Within r2SCAN+rVV10, Sc2In2GaN5 in C2/m is found to have a cell volume of 228.8 Å³, a number of formula units Z of 2 and a volume per atom of 11.44 Å³.